Simulation summary

r²SCAN + spin-orbit coupling gives conduction electrons in Tl6TeO12 [R-3, no. 148] (remark: The undoped crystal's own electrons and holes change the coefficient by 10 μV/K or more up to 10¹⁸ per cm³ at 300 K, up to 10¹⁹ at 600 K and up to 10¹⁹ at 900 K, and the second set's often at heavier doping and lower temperature too. Those values hang on the gap, and on giving electrons and holes the same relaxation time. r2SCAN usually makes a gap too narrow. HSE06 gives these bands a gap of 0.81 eV) a Seebeck coefficient at 900 K (doping 1e+18 per cm³) of -93 μV/K, a Seebeck coefficient at 900 K (doping 1e+19 per cm³) of -92 μV/K and a Seebeck coefficient at 900 K (doping 1e+20 per cm³) of -68 μV/K.

r²SCAN + spin-orbit coupling gives hole transport in Cu2GeS3 [Imm2, no. 44] (remark: The undoped crystal's own electrons and holes change the coefficient by 10 μV/K or more up to 10²⁰ per cm³ at 300 K, up to 10²⁰ at 600 K and up to 10²¹ at 900 K, and the second set's often at heavier doping and lower temperature too. Those values, of which some even have their sign reversed, hang on the overlap, and on giving electrons and holes the same relaxation time. r2SCAN can close a real gap. HSE06 gives these bands a gap of 0.65 eV) a Seebeck coefficient at 900 K (doping 1e+18 per cm³) of -50 μV/K, a Seebeck coefficient at 900 K (doping 1e+19 per cm³) of -46 μV/K, a Seebeck coefficient at 900 K (doping 1e+20 per cm³) of -8 μV/K and a Seebeck coefficient at 900 K (doping 1e+21 per cm³) of 99 μV/K.

HSE06 + spin-orbit coupling gives conduction electrons in chalcopyrite CdSnAs2 [I-42d, no. 122] a Seebeck coefficient at 900 K (doping 1e+18 per cm³) of -145 μV/K and a Seebeck coefficient at 900 K (doping 1e+19 per cm³) of -99 μV/K.

HSE06 + spin-orbit coupling gives hole transport in BaAg2SnSe2S2 [C2, no. 5] a Seebeck coefficient at 900 K (doping 1e+18 per cm³) of 528 μV/K, a Seebeck coefficient at 900 K (doping 1e+19 per cm³) of 333 μV/K and a Seebeck coefficient at 900 K (doping 1e+20 per cm³) of 154 μV/K.

r²SCAN + spin-orbit coupling predicts that hole transport in Lu2WO6 [P2/c, no. 13] (remark: The holes are so heavy that they may hop rather than move in bands, which the calculation assumes) has a Seebeck coefficient at 900 K (doping 1e+18 per cm³) of 874 μV/K, a Seebeck coefficient at 900 K (doping 1e+19 per cm³) of 676 μV/K, a Seebeck coefficient at 900 K (doping 1e+20 per cm³) of 477 μV/K and a Seebeck coefficient at 900 K (doping 1e+21 per cm³) of 279 μV/K.

r²SCAN + spin-orbit coupling predicts that electrons in Al4C2SeS [I-4] has a Seebeck coefficient at 900 K (doping 1e+18 per cm³) of -521 μV/K, a Seebeck coefficient at 900 K (doping 1e+19 per cm³) of -327 μV/K and a Seebeck coefficient at 900 K (doping 1e+20 per cm³) of -160 μV/K.

HSE06 + spin-orbit coupling predicts that holes in As8Te9 [R-3m] has a Seebeck coefficient at 900 K (doping 1e+18 per cm³) of -40 μV/K and a Seebeck coefficient at 900 K (doping 1e+20 per cm³) of 46 μV/K.

HSE06 + spin-orbit coupling gives hole transport in AuOF [R-3, no. 148] (remark: The holes are so heavy that they may hop rather than move in bands, which the calculation assumes) a Seebeck coefficient at 900 K (doping 1e+18 per cm³) of 814 μV/K, a Seebeck coefficient at 900 K (doping 1e+19 per cm³) of 616 μV/K, a Seebeck coefficient at 900 K (doping 1e+20 per cm³) of 417 μV/K and a Seebeck coefficient at 900 K (doping 1e+21 per cm³) of 218 μV/K.

HSE06 + spin-orbit coupling gives hole transport in Bi2OSe2 [P4/nmm, no. 129] a Seebeck coefficient at 900 K (doping 1e+18 per cm³) of -60 μV/K, a Seebeck coefficient at 900 K (doping 1e+19 per cm³) of 189 μV/K, a Seebeck coefficient at 900 K (doping 1e+20 per cm³) of 216 μV/K and a Seebeck coefficient at 900 K (doping 1e+21 per cm³) of 109 μV/K.

HSE06 + spin-orbit coupling predicts that holes in Sr3Al2Ge2 [Immm] has a Seebeck coefficient at 900 K (doping 1e+18 per cm³) of -6 μV/K, a Seebeck coefficient at 900 K (doping 1e+19 per cm³) of -6 μV/K and a Seebeck coefficient at 900 K (doping 1e+21 per cm³) of -10 μV/K.

HSE06 + spin-orbit coupling predicts that hole transport in Ruddlesden–Popper K2La2Ti3O10 has a Seebeck coefficient at 900 K (doping 1e+18 per cm³) of 835 μV/K, a Seebeck coefficient at 900 K (doping 1e+19 per cm³) of 637 μV/K, a Seebeck coefficient at 900 K (doping 1e+20 per cm³) of 439 μV/K and a Seebeck coefficient at 900 K (doping 1e+21 per cm³) of 240 μV/K.

r²SCAN + spin-orbit coupling predicts that hole transport in Cd3SiO5 [P4/nmm, no. 129] has a Seebeck coefficient at 900 K (doping 1e+18 per cm³) of 856 μV/K, a Seebeck coefficient at 900 K (doping 1e+19 per cm³) of 659 μV/K, a Seebeck coefficient at 900 K (doping 1e+20 per cm³) of 461 μV/K and a Seebeck coefficient at 900 K (doping 1e+21 per cm³) of 266 μV/K.

r²SCAN + spin-orbit coupling gives hole transport in half-Heusler MgCuSb (remark: The undoped crystal's own electrons and holes change the coefficient by 10 μV/K or more up to 10²¹ per cm³ at 300 K, up to 10²¹ at 600 K and up to 10²¹ at 900 K, and the second set's often at heavier doping and lower temperature too. Those values hang on the overlap, and on giving electrons and holes the same relaxation time. r2SCAN can close a real gap. HSE06 gives these bands no gap) a Seebeck coefficient at 900 K (doping 1e+18 per cm³) of 0 μV/K, a Seebeck coefficient at 900 K (doping 1e+19 per cm³) of 1 μV/K, a Seebeck coefficient at 900 K (doping 1e+20 per cm³) of 4 μV/K and a Seebeck coefficient at 900 K (doping 1e+21 per cm³) of 33 μV/K.

HSE06 + spin-orbit coupling predicts that hole transport in K2CuNbSe4 [Fddd, no. 70] has a Seebeck coefficient at 900 K (doping 1e+18 per cm³) of 777 μV/K, a Seebeck coefficient at 900 K (doping 1e+19 per cm³) of 578 μV/K, a Seebeck coefficient at 900 K (doping 1e+20 per cm³) of 381 μV/K and a Seebeck coefficient at 900 K (doping 1e+21 per cm³) of 192 μV/K.

r²SCAN + spin-orbit coupling predicts that hole transport in HfIr3B4 [P63/m, no. 176] (remark: The undoped crystal's own electrons and holes change the coefficient by 10 μV/K or more up to 10²¹ per cm³ at 300 K, up to 10²¹ at 600 K and up to 10²¹ at 900 K, and the second set's often at heavier doping and lower temperature too. Those values, of which some even have their sign reversed, hang on the overlap, and on giving electrons and holes the same relaxation time. r2SCAN can close a real gap. HSE06 gives these bands no gap) has a Seebeck coefficient at 900 K (doping 1e+18 per cm³) of 0 μV/K, a Seebeck coefficient at 900 K (doping 1e+19 per cm³) of 0 μV/K, a Seebeck coefficient at 900 K (doping 1e+20 per cm³) of -1 μV/K and a Seebeck coefficient at 900 K (doping 1e+21 per cm³) of -9 μV/K.

r²SCAN + spin-orbit coupling gives conduction electrons in BaTiGeO5 [C2/c, no. 15] a Seebeck coefficient at 900 K (doping 1e+18 per cm³) of -768 μV/K, a Seebeck coefficient at 900 K (doping 1e+19 per cm³) of -570 μV/K, a Seebeck coefficient at 900 K (doping 1e+20 per cm³) of -373 μV/K and a Seebeck coefficient at 900 K (doping 1e+21 per cm³) of -186 μV/K.

r²SCAN + spin-orbit coupling gives holes in BaAgBiSe3 [P21/m] (remark: The undoped crystal's own electrons and holes change the coefficient by 10 μV/K or more up to 10¹⁸ per cm³ at 600 K and up to 10¹⁹ at 900 K, and the second set's often at heavier doping and lower temperature too. Those values, of which some even have their sign reversed, hang on the gap, and on giving electrons and holes the same relaxation time. r2SCAN usually makes a gap too narrow. HSE06 gives these bands a gap of 1.00 eV) a Seebeck coefficient at 900 K (doping 1e+18 per cm³) of -199 μV/K, a Seebeck coefficient at 900 K (doping 1e+19 per cm³) of 206 μV/K, a Seebeck coefficient at 900 K (doping 1e+20 per cm³) of 279 μV/K and a Seebeck coefficient at 900 K (doping 1e+21 per cm³) of 88 μV/K.

r²SCAN + spin-orbit coupling gives conduction electrons in β-MgCl2 a Seebeck coefficient at 900 K (doping 1e+18 per cm³) of -514 μV/K, a Seebeck coefficient at 900 K (doping 1e+19 per cm³) of -318 μV/K and a Seebeck coefficient at 900 K (doping 1e+20 per cm³) of -140 μV/K.

HSE06 + spin-orbit coupling gives conduction electrons in Cu2MgSiTe3S [Cm, no. 8] a Seebeck coefficient at 900 K (doping 1e+18 per cm³) of -588 μV/K, a Seebeck coefficient at 900 K (doping 1e+19 per cm³) of -393 μV/K, a Seebeck coefficient at 900 K (doping 1e+20 per cm³) of -216 μV/K and a Seebeck coefficient at 900 K (doping 1e+21 per cm³) of -107 μV/K.

HSE06 + spin-orbit coupling predicts that hole transport in Ag2SeO3 [P21/c, no. 14] has a Seebeck coefficient at 900 K (doping 1e+18 per cm³) of 843 μV/K, a Seebeck coefficient at 900 K (doping 1e+19 per cm³) of 644 μV/K, a Seebeck coefficient at 900 K (doping 1e+20 per cm³) of 446 μV/K and a Seebeck coefficient at 900 K (doping 1e+21 per cm³) of 249 μV/K.

HSE06 + spin-orbit coupling gives hole transport in Cd(N2H5)2(SO4)2 [P-1, no. 2] a Seebeck coefficient at 900 K (doping 1e+18 per cm³) of 787 μV/K, a Seebeck coefficient at 900 K (doping 1e+19 per cm³) of 588 μV/K, a Seebeck coefficient at 900 K (doping 1e+20 per cm³) of 390 μV/K and a Seebeck coefficient at 900 K (doping 1e+21 per cm³) of 194 μV/K.

HSE06 + spin-orbit coupling gives conduction electrons in Ag3SbS4 [I-42m, no. 121] a Seebeck coefficient at 900 K (doping 1e+18 per cm³) of -432 μV/K, a Seebeck coefficient at 900 K (doping 1e+19 per cm³) of -243 μV/K and a Seebeck coefficient at 900 K (doping 1e+20 per cm³) of -105 μV/K.

r²SCAN + spin-orbit coupling gives conduction electrons in SnS [P-1, no. 2] (remark: The undoped crystal's own electrons and holes change the coefficient by 10 μV/K or more up to 10¹⁸ per cm³ at 900 K, and the second set's often at heavier doping and lower temperature too. Those values hang on the gap, and on giving electrons and holes the same relaxation time. r2SCAN usually makes a gap too narrow. HSE06 gives these bands a gap of 0.99 eV) a Seebeck coefficient at 900 K (doping 1e+18 per cm³) of -425 μV/K, a Seebeck coefficient at 900 K (doping 1e+19 per cm³) of -324 μV/K and a Seebeck coefficient at 900 K (doping 1e+20 per cm³) of -158 μV/K.

HSE06 + spin-orbit coupling gives electrons in AgSnSbS4 [Imma] a Seebeck coefficient at 900 K (doping 1e+18 per cm³) of -170 μV/K, a Seebeck coefficient at 900 K (doping 1e+19 per cm³) of -221 μV/K and a Seebeck coefficient at 900 K (doping 1e+20 per cm³) of -159 μV/K.